Simulation summary

compound & space group & case & functional & work function [eV] \\
\hline
InTiZrN (0001) & P-3m1, trigonal & In-terminated, with Ti beneath & DFT-r2SCAN & 4.07 \\
Ru3VHf2 (21-32) & P-3m1, trigonal & - & DFT-r2SCAN & 3.66 \\
Pt4PrB (10-10) & P6/mmm, hexagonal & Pr2Pt2-terminated, with PtB beneath & DFT-r2SCAN & 3.87 \\
GaSc2Te (010) & Cmcm, orthorhombic & - & DFT-r2SCAN & 3.78 \\
RuGa2 & Fddd & (001) surface, ending in RuGa2 over RuGa2 & DFT-r2SCAN & 4.44 \\
Tl9Ir4Nd11 (110) & Cmmm, orthorhombic & - & DFT-r2SCAN & 3.08 \\
La3PbI3 (211) & I4132, cubic & terminated by I (out of La3PbI3), with half a plane of La4I4, PbLa3I2 (out of La3PbI3) and Pb2La2I2 beneath & r2SCAN+rVV10 & 2.79 \\
IrErSi (100) & Pnma, orthorhombic & terminated by half a plane of Er, with Ir beneath & DFT-r2SCAN & 2.59 \\